Simulation summary

Compound; Symmetry; Case; Method; Remark; Result
PdV2O6; #15; -; r2SCAN shifted to the HSE06 gap; -; "theoretical onset above band gap 0.57 eV; onset of direct absorption at 10 per μm 2.93 eV; direct absorption at 589 nm 0.013 per μm; efficiency of an ideal solar cell 0.5 μm thick by direct absorption 10.6 %"
Ba2Zr7O16; #148; -; r²SCAN; -; "rms displacement along one axis at 298 K (Ba) 0.069 Å; rms displacement along one axis at 298 K (Zr) 0.058 Å; rms displacement along one axis at 298 K (O) 0.074 Å"
FePd4Cu; #65; -; r²SCAN; -; "interband ε2 (3 eV) 10; interband ε2 (5 eV) 5.3"
NbW3Se6Te2; #187; -; r²SCAN; doubtful: the average over energy may be far from the value at the Fermi level itself, and can even change the other way; density of states within about 0.4 eV of the Fermi level 0.252 states/eV per atom
Cu3VTe3Se; #160; for T = 600 K; r²SCAN; -; "median free path (heat carriers) 43 nm; median speed (heat carriers) 1.7 km/s; median lifetime (heat carriers) 22 ps"
F-43m ZnTe(110) on a Pn-3m Cu2O(110) substrate, fit 2; -; -; r2SCAN+rVV10 with HSE06 band edges; -; "valence offset (film less substrate) -0.0836 eV; conduction offset (film less substrate) -0.00175 eV"
Ta2WS6; #12; -; r2SCAN+rVV10; -; "nearest neighbours (Ta–S) 2.37 Å; nearest neighbours (W–S) 2.46 Å"
Ba3Zn2P4; C2/m; -; PBEsol+D3(BJ); -; theoretical band gap 0.00 eV
ML GeS/Pt(111) interface; -; -; r2SCAN+rVV10; the sheet didn't stay whole; "unrelaxed work of separation 2.47 J/m²; spacing 2.08 Å; work function of the contact 5.85 eV; change of vacuum level on adding the sheet -1.28 eV"
LaHfNbO6; P-31c; -; r²SCAN; -; "field gradient Vzz (O) 0.92 ×10²¹ V/m²; field gradient's asymmetry (O) 0.28; quadrupole coupling size (O) 0.567 MHz; highest NQR line (O) 0.168 MHz"
Pnma LaYO3(100) on a P6_3/mmc MoSe2(0001) substrate, fit 2; -; -; r2SCAN+rVV10 with HSE06 band edges; -; "valence offset (film less substrate) -1.35 eV; conduction offset (film less substrate) 3.60 eV"
MnFeO(BO3); #62; -; r2SCAN+U shifted to the HSE06 gap; -; "theoretical onset above band gap 0.31 eV; onset of direct absorption at 10 per μm 2.27 eV; direct absorption at 589 nm 4.2 per μm; efficiency of an ideal solar cell 0.5 μm thick by direct absorption 21.4 %"
Pb4SnSSe4; #87; -; r²SCAN; -; theoretical smallest direct gap 0.407 eV
NiSi5P4; #82; -; r2SCAN+rVV10; -; theoretical band gap 0.32 eV
MgNiPd2; #123; -; r²SCAN; -; magnetic moment 0.00 μB per atom
Sr3Ag; #62; -; r²SCAN; -; "energy above hull 0.0 meV/atom; cohesive energy 2.21 eV/atom; density 3.58 g/cm³"